First-principles data

## LiI (Pm-3m)
DFT-LDA results
total energy with respect to the NaCl-type structure: 291.5 meV per atom